DFT results

CoTe in P63/mmc; PBE; unit-cell volume (Z = 2) 69.79 Å³; volume per atom 17.45 Å³
tetragonal intermetallic MgLi8 in I4/mmm, No. 139; PET-OMAD-S (machine-learned potential) (remark: doubtful: it relaxed to a cell whose proportions differ from the given one's by over 8%); cell volume V 362.2 Å³; number of atoms in the cell 18